## CuInW2O8 in #15
r2SCAN meta-GGA results
cell volume V (48 atoms): 555.4 Å³

## Ti4TaCrC4 in #156
HSE06 hybrid DFT results
remark: doubtful
unit cell volume (Z = 1): 120.5 Å³